Task: estimate the r2SCAN+rVV10 result for Sr2CaLaS4 (P2/m).
Answer: unit cell volume (8 atoms) 203.9 Å³

Task: estimate the PET-OMat-S (machine-learned potential) result for La4 Ni3 Pt1 Zn2 (Cm).
Answer: unit cell volume (20 atoms) 426.3 Å³

Task: estimate the TPSS result for Au3 Pt1 (P4/mmm).
Answer: volume of the conventional unit cell 67.51 Å³ and number of atoms in the cell 4

Task: estimate the MACE-MPA-0 (machine-learned potential) result for As1 Co1 La1 (I4_1md).
Answer: unit cell volume 243.5 Å³ and number of formula units Z 4

Task: estimate the GGA-PBEsol result for Ce1 Os2 Si2 (I4/mmm).
Answer: volume of the conventional unit cell 167.1 Å³, number of atoms in the cell 10 and volume per atom 16.71 Å³

Task: estimate the r2SCAN+rVV10 result for Tl2(OH)Cl (P21/m).
Answer: cell volume V 206.7 Å³ and number of atoms in the cell 10

Q: What does PET-MAD-S 1.6 (machine-learned potential) give for lithium metatitanate (Imm2)?
A: The cell volume V (Z = 2) is 102.9 Å³ and the volume per atom is 8.578 Å³.

Task: estimate the r²SCAN result for Ba1 Cs1 O20 Rb5 Si8 (Pc).
Answer: cell volume (Z = 2) 1148 Å³

Q: What does PET-OMat-S (machine-learned potential) give for Rh2 Ru4 Ta1 W1 (P4/mmm)?
A: The unit-cell volume (8 atoms) is 116.5 Å³.

Q: What does r2SCAN+rVV10 give for KCmGeS4 (P2_1)?
A: The unit cell volume is 354.9 Å³ and the number of atoms in the cell is 14.

Q: What does PET-OMat-S (machine-learned potential) give for Co1 Ni1 Si1 Sn1 (P4mm)?
A: The conventional cell volume (Z = 1) is 56.31 Å³ and the volume per atom is 14.08 Å³.

Task: estimate the r²SCAN result for KF (Fm-3m).
Answer: unit cell volume 150.2 Å³ and number of atoms in the cell 8